- monoclinic Sr$_{2}$ZnBiP (#11), vacant Zn site, in the growth that favours it most: r²SCAN+rVV10 with HSE06 band edges formation energy with Fermi level at valence band top (charge +2) 1.95 eV, formation energy with Fermi level at valence band top (charge +1) 1.80 eV, formation energy with Fermi level at valence band top (charge 0) 1.56 eV, formation energy with Fermi level at valence band top (charge -1) 1.68 eV, formation energy with Fermi level at valence band top (charge -2) 1.98 eV
- monoclinic Ba$_{2}$Mn(OH)$_{6}$ (#14): r²SCAN+U percent change of axes for 1 percent of volume (a) 0.34, percent change of axes for 1 percent of volume (b) 0.43, percent change of axes for 1 percent of volume (c) 0.23
- bilayer VPS3: r²SCAN+rVV10 (remark: this method failed a lab check: work of separation) work of separation 0.261 J/m²
- hexagonal BiTa$_{7}$O$_{19}$ (#188): r2SCAN mean Bader charge (Bi) 2.10 e, mean Bader charge (Ta) 3.07 e, mean Bader charge (O) -1.24 e
- rhombohedral CsLaTe$_{2}$(11-20) surface (#166), 11.7 Å film: HSEsol theoretical band gap 2.00 eV
- orthorhombic AgCu$_{2}$PS$_{4}$(010)/trigonal Mg$_{3}$Nb$_{6}$O$_{11}$(10-10) interface: r²SCAN+rVV10 work of separation 1.53 J/m², shortest distance across 2.13 Å, interface dipole 1.18 eV
- monoclinic Sc$_{2}$HBr$_{3}$ (#12): HSE06 theoretical gap of one spin 1.55 eV
- monoclinic NaMnHf$_{2}$F$_{11}$ (#12): PBE+U lattice constant a 9.273 Å, lattice constant b 6.894 Å, lattice constant c 7.826 Å, β of the conventional cell 115.8 °
- orthorhombic CsFeUSe$_{3}$ (#63): r²SCAN+rVV10 sizes of spin moments (with spin-orbit coupling, Fe) 3.03 μB, sizes of spin moments (with spin-orbit coupling, U) 2.02 μB, net spin moment (with spin-orbit coupling) 1.10 μB per formula unit
- orthorhombic Pd$_{3}$Au$_{2}$Al (#65), -2% biaxial strain in the (001) plane: r2SCAN density of states within about 0.4 eV of the Fermi level 0.288 states/eV per atom, energy relative to the unstrained cell 3.818 meV/atom, mean in-plane stress, positive in tension -1.974 GPa
- hexagonal KHg$_{2}$O$_{2}$I (#180): HSE06 theoretical band gap 2.90 eV
- epsilon-gallium(II) telluride (#187): r²SCAN and r²SCAN+rVV10 static permittivity 10.2; vs lab value: GaTe (C2/m): static permittivity 9.7 (along c)
- Fr3WF8 (I-42m): r²SCAN+U net moment 0.08 μB/atom
- EuPtSi (P213): r2SCAN theoretical band gap with spin-orbit coupling 0.00 eV
- trigonal Cs$_{2}$PtC$_{2}$(10-10)/cubic Si(100) interface: r²SCAN+rVV10 work of separation 0.785 J/m², shortest distance across 2.40 Å, interface dipole -3.78 eV
- skutterudite iridium triphosphide, conduction-band electrons: HSE06 with spin–orbit coupling Seebeck coefficient at 300 K (doping 1e+18 per cm³) -638 μV/K, Seebeck coefficient at 300 K (doping 1e+19 per cm³) -440 μV/K, Seebeck coefficient at 300 K (doping 1e+20 per cm³) -247 μV/K, Seebeck coefficient at 300 K (doping 1e+21 per cm³) -80 μV/K